Computed values

Calculations on SrGaSi (space group Pmmm, orthorhombic) with optPBE-vdW yield a unit cell volume of 146.5 Å³ and a number of formula units Z of 2.